DFT results

Compound & Symmetry & Theory & Electronic DOS at the Fermi energy [per eV per atom] \\
\hline
TaFeGa & Imma & DFT-r2SCAN & 0.44 \\